DFT results

Within DFT (r2SCAN), magnesium sulphide (MgS) [No. 160] is found to have a phonon entropy Sph(50 K) of 3.6 J/(mol K), a phonon entropy Sph(100 K) of 13.2 J/(mol K), a phonon entropy Sph(200 K) of 33.8 J/(mol K), a phonon entropy Sph(298 K) of 50.2 J/(mol K), a phonon entropy Sph(600 K) of 82.6 J/(mol K) and a phonon entropy Sph(1000 K) of 107.4 J/(mol K). Measurements on MgS (niningerite, Fm-3m) find a standard entropy of 50.3 J/(mol K) (298.15 K).
Within DFT (r2SCAN), Ag3PtF7 [Cm] is found to have a phonon entropy Sph(50 K) of 67 J/(mol K), a phonon entropy Sph(100 K) of 151 J/(mol K), a phonon entropy Sph(200 K) of 278 J/(mol K), a phonon entropy Sph(298 K) of 368 J/(mol K), a phonon entropy Sph(600 K) of 547 J/(mol K) and a phonon entropy Sph(1000 K) of 683 J/(mol K).
orthorhombic calcium metagermanate perovskite (CaGeO3) was studied in DFT (r2SCAN), where its phonon entropy Sph(50 K) equals 2.5 J/(mol K), its phonon entropy Sph(100 K) equals 15.5 J/(mol K), its phonon entropy Sph(200 K) equals 52.0 J/(mol K), its phonon entropy Sph(298 K) equals 86.0 J/(mol K), its phonon entropy Sph(600 K) equals 160.5 J/(mol K) and its phonon entropy Sph(1000 K) equals 221.5 J/(mol K). Experimentally, CaGeO3 (triclinic, P-1) has a standard entropy of 87.4 J/(mol K) (298 K).
Within DFT (r2SCAN), PdGaTeO₆ [No. 15] is found to have a phonon entropy Sph(50 K) of 7.2 J/(mol K), a phonon entropy Sph(100 K) of 31.5 J/(mol K), a phonon entropy Sph(200 K) of 93.6 J/(mol K), a phonon entropy Sph(298 K) of 151.2 J/(mol K), a phonon entropy Sph(600 K) of 282.6 J/(mol K) and a phonon entropy Sph(1000 K) of 391.5 J/(mol K).
Mg₃In₂S₆ [No. 146] was studied in r2SCAN+rVV10, where its phonon entropy Sph(50 K) equals 38 J/(mol K), its phonon entropy Sph(100 K) equals 107 J/(mol K), its phonon entropy Sph(200 K) equals 229 J/(mol K), its phonon entropy Sph(298 K) equals 321 J/(mol K), its phonon entropy Sph(600 K) equals 500 J/(mol K) and its phonon entropy Sph(1000 K) equals 638 J/(mol K).
NP-LaPtSn was studied in DFT (r2SCAN), where its phonon entropy Sph(50 K) equals 24.6 J/(mol K), its phonon entropy Sph(100 K) equals 61.2 J/(mol K), its phonon entropy Sph(200 K) equals 108.0 J/(mol K), its phonon entropy Sph(298 K) equals 136.8 J/(mol K), its phonon entropy Sph(600 K) equals 188.4 J/(mol K) and its phonon entropy Sph(1000 K) equals 226.5 J/(mol K).
CaLa₂VO₆ [No. 14] was studied in r2SCAN+U, where its phonon entropy Sph(50 K) equals 16 J/(mol K), its phonon entropy Sph(100 K) equals 58 J/(mol K), its phonon entropy Sph(200 K) equals 146 J/(mol K), its phonon entropy Sph(298 K) equals 220 J/(mol K), its phonon entropy Sph(600 K) equals 376 J/(mol K) and its phonon entropy Sph(1000 K) equals 499 J/(mol K).
Within DFT (r2SCAN), Hf₆O [No. 148] is found to have a phonon entropy Sph(50 K) of 28.7 J/(mol K), a phonon entropy Sph(100 K) of 93.1 J/(mol K), a phonon entropy Sph(200 K) of 188.3 J/(mol K), a phonon entropy Sph(298 K) of 252.0 J/(mol K), a phonon entropy Sph(600 K) of 369.6 J/(mol K) and a phonon entropy Sph(1000 K) of 457.8 J/(mol K).
Within DFT (r2SCAN), strontium dodecahydro-closo-dodecaborate (SrB12H12) [No. 159] is found to have a phonon entropy Sph(50 K) of 20 J/(mol K), a phonon entropy Sph(100 K) of 52 J/(mol K), a phonon entropy Sph(200 K) of 110 J/(mol K), a phonon entropy Sph(298 K) of 178 J/(mol K), a phonon entropy Sph(600 K) of 400 J/(mol K) and a phonon entropy Sph(1000 K) of 635 J/(mol K).
Within r2SCAN+U, La₃MoO₆ [No. 148] is found to have a phonon entropy Sph(50 K) of 18 J/(mol K), a phonon entropy Sph(100 K) of 64 J/(mol K), a phonon entropy Sph(200 K) of 161 J/(mol K), a phonon entropy Sph(298 K) of 239 J/(mol K), a phonon entropy Sph(600 K) of 398 J/(mol K) and a phonon entropy Sph(1000 K) of 522 J/(mol K).
Within DFT (r2SCAN), cubic perovskite cesium cadmium fluoride (CsCdF3) [No. 221] is found to have a phonon entropy Sph(50 K) of 22.5 J/(mol K), a phonon entropy Sph(100 K) of 65.5 J/(mol K), a phonon entropy Sph(200 K) of 131.0 J/(mol K), a phonon entropy Sph(298 K) of 175.5 J/(mol K), a phonon entropy Sph(600 K) of 259.5 J/(mol K) and a phonon entropy Sph(1000 K) of 322.0 J/(mol K).
Within r2SCAN+rVV10, ZrSeS₂ [No. 11] is found to have a phonon entropy Sph(50 K) of 9.6 J/(mol K), a phonon entropy Sph(100 K) of 34.8 J/(mol K), a phonon entropy Sph(200 K) of 82.4 J/(mol K), a phonon entropy Sph(298 K) of 116.8 J/(mol K), a phonon entropy Sph(600 K) of 182.8 J/(mol K) and a phonon entropy Sph(1000 K) of 232.8 J/(mol K).